Computed values

Mg7Ni4V3O16 (#10) by DFT-HSE06 => conventional cell volume 292.8 Å³, number of atoms in the cell 30
Hf2B3Cl (P-3m1) by DFT-r2SCAN => volume of the unit cell (Z = 2) 151.9 Å³
zinc fluorogermanate (#102) by DFT-HSE06 => unit cell volume 199.0 Å³, number of atoms in the cell 16
DyMn6Ge6 (#191) by DFT-r2SCAN => unit cell volume 189.0 Å³, number of atoms in the cell 13
TiV2C3 (#164) by DFT-r2SCAN => cell volume (6 atoms) 55.68 Å³
Zn2Al (#65) by r2SCAN+D3(BJ)-ATM => cell volume (Z = 4) 177.8 Å³, volume per atom 14.82 Å³
Hf3NbN4 (#139) by DFT-HSE06 => unit cell volume (Z = 2) 181.0 Å³, volume per atom 11.31 Å³
Sr2BiTaO6 (#25) by PET-OMat-S (machine-learned potential) => volume of the unit cell 173.7 Å³, number of formula units Z 1, volume per atom 17.37 Å³